Calculated properties

AlPt5Sn [No. 123]
functional: HSE06
min. optical phonon freq. at Γ (imag. as negative): 69.08 cm^-1

(101) HoO3Sc surface [No. 62]
functional: r2SCAN+rVV10
remark: about 0.4 eV less on a face of like energy; 4f levels left out
surface ionization energy (IE) calculated with a semilocal XC functional: 5.92 eV
E_vac − E_CBM (semilocal DFT): 0.79 eV

BaHfO8V2 [No. 164], +1% biaxial strain in the (10-10) plane
functional: HSE06
calculated Eg (direct): 4.554 eV

P2Pd3S8 [No. 164], at 300 K
functional: r2SCAN+rVV10
lattice thermal conductivity along the a axis: 3.0 W/m·K
lattice thermal conductivity along the b axis: 3.0 W/m·K
κL along c: 2.4 W/m·K

AsSeY [No. 62], V_{Y} (q = 0) defect, Y-rich
functional: r²SCAN
unrelaxed formation energy E_f: 7.70 eV
change in total magnetic moment: 0.0 μB

GeO4Ti [No. 119]
functional: r2SCAN+rVV10
remark: no self-trapped carrier was found
EST (electron): 0.00 eV

BiSc2Se6Tl3 [No. 12]
functional: r²SCAN
non-SOC r2SCAN band gap: 0.67 eV

RbTe20Y7 [No. 20]
functional: HSE06
calculated VBM–CBM gap: 0.45 eV